[LDA] YCuCoGe2 [I-4m2]: DOS within ~0.2 eV of EF = 0.751 states/eV per atom, spin polarization ratio near the Fermi energy = -11.89 %, maximum local spin moment = 0.251 Bohr magnetons, E_MAE (easy axis > 0) = 0.021 meV atom⁻¹, E_MCA/V (easy axis positive) = 0.208 MJ/m³, mL (most magnetic element) = 0.047 Bohr magnetons
[HSE06] CoNi3Mn2 [P2/m], on the lattice of CoNi3Al2: DOS within ~0.2 eV of EF = 0.120 states/eV per atom, spin polarization ratio near the Fermi energy = 75.80 %, maximum local spin moment = 3.975 Bohr magnetons
[r²SCAN+SOC] monoclinic Ti4SiSn [C2/m], in the unit cell of Ti4AlSn: DOS within ~0.2 eV of EF = 0.819 states/eV per atom
[HSE12] rhombohedral Zr2AuIn3 [R-3m]: DOS within ~0.2 eV of EF = 0.341 states/eV per atom
[r2SCAN] hexagonal Mo4SiC2P [P-6m2]: DOS within ~0.2 eV of EF = 0.602 states/eV per atom
[HSE06] monoclinic OsTlOCl4 [C2/m], +3% (100) biaxial strain, out-of-plane dimension fixed: DOS within ~0.2 eV of EF = 0.328 states/eV per atom
[r2SCAN] hexagonal W2AlC [P63/mmc], -2.25% (10-10) biaxial strain, out-of-plane dimension fixed: DOS within ~0.2 eV of EF = 0.538 states/eV per atom, energy relative to the unstrained structure = 24.42 meV atom⁻¹, ⟨σ∥⟩ (tension positive) = -13.97 GPa
[PBEsol] hexagonal elemental tin (Sn) [P63/mmc]: DOS within ~0.2 eV of EF = 0.050 states/eV per atom, Hill shear modulus = 22.40 GPa, VRH-averaged elastic modulus E = 57.11 GPa, elastic stiffness coefficient c11 = 74.66 GPa, elastic stiffness coefficient c12 = 29.59 GPa, elastic stiffness coefficient c13 = 22.26 GPa [measured: Sn (I41/amd): shear modulus = 18.4 GPa (cast), Young's modulus = 55 GPa (polycrystal, rolled)]
[PBEsol] NiAs-type palladium monotelluride, (0001) biaxial strain, ε = +0.5%: DOS within ~0.2 eV of EF = 0.512 states/eV per atom, average band velocity magnitude at EF = 5.907 10⁵ m/s, energy relative to the unstrained structure = 0.570 meV atom⁻¹, ⟨σ∥⟩ (tension positive) = 0.908 GPa
[PBEsol] 2H-gold, under uniaxial strain of -1% in the [11-20] direction: DOS within ~0.2 eV of EF = 0.297 states/eV per atom, average band velocity magnitude at EF = 12.93 10⁵ m/s
[v2-sregTM] orthorhombic BaPtPdAl2(110) [Cmme], 4.5 Å thin film (remark: doubtful): DOS within ~0.2 eV of EF = 0.515 states/eV per atom
[PBEsol] tetragonal VMnRu2 [P4/mmm]: DOS within ~0.2 eV of EF = 0.659 states/eV per atom, average band velocity magnitude at EF = 3.601 10⁵ m/s, spin polarization ratio near the Fermi energy = 15.75 %, Hill shear modulus = 114.7 GPa, VRH-averaged elastic modulus E = 299.6 GPa, elastic stiffness coefficient c11 = 421.2 GPa
[r²SCAN-L] PdCoO2 delafossite, +1.5% [1-100]/[0001] shear strain: DOS within ~0.2 eV of EF = 0.148 states/eV per atom
[LDA] cubic HgTl [Pm-3m]: DOS within ~0.2 eV of EF = 0.473 states/eV per atom, average band velocity magnitude at EF = 12.12 10⁵ m/s
[HSE06] monoclinic AuGe4GaSb4 [P2], P = 3 GPa: DOS within ~0.2 eV of EF = 0.361 states/eV per atom
[LDA] cubic Sc6SiGeC2 [Fm-3m], (001) biaxial strain, ε = +0.8%: DOS within ~0.2 eV of EF = 0.485 states/eV per atom
[r²SCAN+SOC] SrZn2Ge2 [P4/nmm]: DOS within ~0.2 eV of EF = 0.218 states/eV per atom
[AM05] tetragonal TiAu2 [I4/mmm] (remark: doubtful: the smearing may have much effect on the result): DOS within ~0.2 eV of EF = 0.715 states/eV per atom, spin polarization ratio near the Fermi energy = 15.72 %, maximum local spin moment = 0.155 Bohr magnetons
[PBEsol] tetragonal Ni3Cu [P4/mmm]: DOS within ~0.2 eV of EF = 1.339 states/eV per atom, average band velocity magnitude at EF = 2.277 10⁵ m/s, spin polarization ratio near the Fermi energy = -72.33 %, maximum local spin moment = 0.609 Bohr magnetons
[HSE06] Ni5Al3 [Cmmm]: DOS within ~0.2 eV of EF = 0.291 states/eV per atom
[PBEsol] orthorhombic TaSi3C4 [Amm2], P = 12 GPa: DOS within ~0.2 eV of EF = 0.264 states/eV per atom
[HISS+SOC] hexagonal Ti2RuAl3(10-10) [P63/mmc], 4.4 Å thin film: DOS within ~0.2 eV of EF = 0.549 states/eV per atom
[r2SCAN] Ba2MnSO6 [P4/mmm] (remark: not the ground state): DOS within ~0.2 eV of EF = 0.110 states/eV per atom, spin polarization ratio near the Fermi energy = 31.12 %, maximum local spin moment = 3.499 Bohr magnetons
[HSE03+SOC] orthorhombic RuWO5(110) [Pmma], 4.0 Å thin film: DOS within ~0.2 eV of EF = 0.190 states/eV per atom